DFT results

- BeHg3Te4 (P-43m): HSE Heyd–Scuseria–Ernzerhof (HSE06) bulk modulus B 45 GPa, shear modulus calculated with the HSE06 hybrid functional 20 GPa, E (HSE06) 52 GPa
- GeMoO4 (P2_12_12): HSE Heyd–Scuseria–Ernzerhof (HSE06) bulk modulus B 252 GPa, shear modulus calculated with the HSE06 hybrid functional 117 GPa, E (HSE06) 304 GPa